Simulation summary

[r²SCAN] Ta2V3Si in P63/mmc, (20-23) surface: specific surface energy = 2.85 J/m^2
[r²SCAN] Mn2CoAl2B2 in Cmmm, (111) surface: electron work function = 4.78 eV
[r2SCAN with HSE06 band edges] Ag₂P₃ in C2/m, C replacing P (C_P), Wyckoff position 4i (0.32, 0, 0.03), at the chemical potential limit that most favours the defect: formation energy in the 0 charge state with the Fermi level at the valence band maximum = 2.50 eV, formation energy in the -1 charge state with the Fermi level at the valence band maximum = 2.75 eV
[Boltzmann equation in the hybrid HSE06] SrCaMgAs₂ in Cmc2₁, temperature: 300: average lattice thermal conductivity at room temperature from the Boltzmann transport equation (HSE06) = 2.66 W/(m K), HSE06 Boltzmann-transport lattice thermal conductivity κ_l along the poorest-conducting direction at room temperature = 2.07 W/(m K), κ_L anisotropy (max/min) at room temperature from the HSE06 phonon BTE = 1.60, mode-averaged relative phonon linewidth ⟨Γ/ω⟩ (HSE06 + BTE, 300 K) = 1.51 %, off-diagonal share of the lattice thermal conductivity at room temperature in an HSE06 BTE calculation = 4.89 %
[HSE06] BaSr₂NiO₄ in C2/c, at a pressure of 7.5 GPa: calculated band gap = 3.07 eV
[r²SCAN] FeGa₃ (iron trigallide) in P4₂/mnm: per-axis u_rms of Fe at T = 0 K = 3.6 pm, per-axis u_rms of Fe at room temperature = 5.9 pm, per-axis u_rms of Ga at T = 0 K = 4.3 pm, per-axis u_rms of Ga at room temperature = 8.6 pm
[r²SCAN] Sr₆Mg₇H₂₆ in C2/m: E_hull = 3 meV atom⁻¹, cohesion energy = 2.61 eV per atom, mass per unit volume = 2.60 g/cm^3
[r2SCAN and r2SCAN+rVV10] CsErZnSe₃ in Cmcm: electronic dielectric constant = 5.06, vibrational part of the static dielectric constant = 5.28, RI = 2.25, birefringence Δn = 0.303, reflectance R (hν < E_g) = 0.148, electronic polarisability = 24.0 Å³ per formula unit
[r²SCAN] Li₃SmSb₂ in P3̄m1 (remark: may be too low, without LO-TO splitting): highest lattice vibrational frequency = 402 1/cm
[r2SCAN+SOC] Ba₂SrSnN in P4/mmm: orbital magnetic moment of barium with spins along c = 0.002 μ_B, N orbital moment for magnetization along the a axis = 0.000 μ_B
[HSE06+SOC] Na₃OCl in Pm3̄m, electrons in the conduction band: maximum power factor per unit relaxation time (PF/τ) at room temperature = 2.6 ×10¹⁰ W/(m K² s), maximum power factor per unit relaxation time (PF/τ) at 600 K = 7.1 ×10¹⁰ W/(m K² s), maximum power factor per unit relaxation time (PF/τ) at 900 K = 13 ×10¹⁰ W/(m K² s)
[HSEsol] monoclinic yttrium niobate: calculated E_g^dir = 5.38 eV, calculated E_g^SOC = 5.17 eV, mass per unit volume = 5.72 g/cm^3, formation energy ΔE_cp relative to the most competing phases = -109 meV atom⁻¹ [lab value: band gap = 4.1 eV, density = 5.52 g/cm³]
[r²SCAN] SrZnAsO in P3̄m1: implicit (volume expansion) part of the temperature derivative of the energy gap at room temperature = -0.05 meV/K, band gap shift due to zero-point lattice expansion = -6 meV, thermal expansion contribution to the band gap renormalization at room temperature (including zero-point expansion) = -16 meV
[r²SCAN] Zr₃NiPt₂Zn₂Al in Amm2: ε″ (interband, 3 eV) = 14, ε″ (interband, 5 eV) = 9.7
[r2SCAN+rVV10 with HSE06 band edges] Re₆Se₇I₄ in R3c, O replacing I (O_I), position 6a, x/a = 0, y/b = 0, z/c = 0.14: charge-state transition level (0/1−) referenced to the VBM = 0.58 eV, charge-state transition level (0/1−) under the CBM = 1.91 eV
[r²SCAN] SrCu2Sn in R-3m: electronic DOS at the Fermi energy = 0.27 per eV per atom